First-principles data

Compound, Symmetry, Functional, Theoretical band gap [eV]
Be2 F6 Sn1, #5, HSE06, 5.7